Simulation summary

With r2SCAN+U, we obtain for α-Fe2O3(01-12) (terminated by O over Fe) a local moment on the iron atoms nearest the surface of 3.73 Bohr magnetons.